According to r²SCAN, CaIr5Zn7 [Imm2] has an imaginary part of the dielectric constant due to interband transitions at 0.5 eV of 78, an imaginary part of the dielectric constant due to interband transitions at 0.75 eV of 69, an imaginary part of the dielectric constant due to interband transitions at 1 eV of 42, an imaginary part of the dielectric constant due to interband transitions at 1.25 eV of 30, an imaginary part of the dielectric constant due to interband transitions at 1.5 eV of 26 and an imaginary part of the dielectric constant due to interband transitions at 2 eV of 20.
At the r²SCAN level, V<sub>3</sub>C<sub>2</sub> [Cmcm, orthorhombic] shows an imaginary part of the dielectric constant due to interband transitions at 3 eV of 17 and an imaginary part of the dielectric constant due to interband transitions at 5 eV of 10.
At the r²SCAN level, Sc<sub>4</sub>C<sub>2</sub>BiS [P-6m2, hexagonal] shows an imaginary part of the dielectric constant due to interband transitions at 0.5 eV of 14, an imaginary part of the dielectric constant due to interband transitions at 0.75 eV of 17, an imaginary part of the dielectric constant due to interband transitions at 1 eV of 28, an imaginary part of the dielectric constant due to interband transitions at 1.25 eV of 10, an imaginary part of the dielectric constant due to interband transitions at 1.5 eV of 5.9 and an imaginary part of the dielectric constant due to interband transitions at 2 eV of 12.
At the r²SCAN level, HfIrPtZn [I-4m2, tetragonal] shows an imaginary part of the dielectric constant due to interband transitions at 0.5 eV of 16, an imaginary part of the dielectric constant due to interband transitions at 0.75 eV of 10, an imaginary part of the dielectric constant due to interband transitions at 1 eV of 11, an imaginary part of the dielectric constant due to interband transitions at 1.25 eV of 11, an imaginary part of the dielectric constant due to interband transitions at 1.5 eV of 16 and an imaginary part of the dielectric constant due to interband transitions at 2 eV of 19.